- Gd$_{2}$Co$_{2}$Al(112) [#71]: r2SCAN electron work function 3.57 eV
- Sc6SeS5 [C2/m], (010) surface, ending in Sc2SeS over Sc2S2: r2SCAN electron work function 2.98 eV
- SrAg$_{2}$Sn$_{2}$(101) [#139], outermost layer Ag, subsurface Sn: r2SCAN electron work function 4.65 eV
- AlB2-type UB$_{2}$(10-11): r2SCAN electron work function 3.06 eV; vs experimental value: UB2 (P6/mmm): work function = 3.3 eV (extrapolated to 0 K from linear high-temperature dependence)
- Y$_{3}$Co$_{2}$Ge$_{3}$(010) [#63], outermost layer 2 Y, subsurface 2 Ge: r2SCAN electron work function 2.85 eV
- ZrTa$_{2}$N$_{4}$(130) [#63]: r2SCAN electron work function 2.86 eV
- HfNi$_{5}$(110) [#216], outermost layer half a layer of Ni, subsurface HfNi$_{3}$: r2SCAN electron work function 4.25 eV
- TaPt$_{4}$(101) [#87], 13.3 Å film: PBEsol electron work function 5.19 eV